Computed values

[DFT (r2SCAN)] Sc4ZrN4 (space group #166): bulk modulus = 162 GPa
[hybrid DFT (HSE06)] NaHgPS4 (space group #82): computed smallest direct gap = 3.611 eV